- Ce$_2$Ni$_5$Zn$_2$ (R$\bar{3}$m): r2SCAN zinc 3d occupation number per atom 9.9, occupied Zn 3d band centre relative to E$_F$ -7.54 eV
- Sr$_6$CuAg (P$\bar{3}$1c): r2SCAN copper 3d occupation number per atom 9.9, occupied Cu 3d band centre relative to E$_F$ -3.09 eV, silver 4d occupation number per atom 9.9, occupied Ag 4d band centre relative to E$_F$ -5.30 eV
- C16H14N6O (P-1): r²SCAN+rVV10 nitrogen 2p occupation number per atom 3.2, centre of gravity of the occupied N 2p states with respect to the top of the valence band -4.76 eV
- BaCdAsF (P4/nmm): r2SCAN barium 5p occupation number per atom 6.0, centre of gravity of the occupied Ba 5p states with respect to the top of the valence band -13.17 eV, cadmium 4d occupation number per atom 10, centre of gravity of the occupied Cd 4d states with respect to the top of the valence band -8.77 eV, arsenic 4s occupation number per atom 1.8, centre of gravity of the occupied As 4s states with respect to the top of the valence band -10.22 eV
- Y2Ag2In3 (C2/m): r2SCAN yttrium 4d occupation number per atom 2.0, occupied Y 4d band centre relative to E$_F$ -1.82 eV, silver 4d occupation number per atom 9.7, occupied Ag 4d band centre relative to E$_F$ -5.41 eV, indium 5s occupation number per atom 1.1, occupied In 5s band centre relative to E$_F$ -6.07 eV
- LaPdP (I4$_1$md): r2SCAN phosphorus 3p occupation number per atom 3.8, occupied P 3p band centre relative to E$_F$ -3.29 eV
- RbTl$_2$BSe$_3$ (P2$_1$/m): r²SCAN+rVV10 rubidium 4p occupation number per atom 6.0, centre of gravity of the occupied Rb 4p states with respect to the top of the valence band -11.09 eV, thallium 6s occupation number per atom 1.8, centre of gravity of the occupied Tl 6s states with respect to the top of the valence band -4.76 eV, thallium 6p occupation number per atom 1.0, boron 2p occupation number per atom 2.3
- Sc$_4$PtIn$_3$ (P4/mmm): r2SCAN indium 5p occupation number per atom 2.5, occupied In 5p band centre relative to E$_F$ -2.55 eV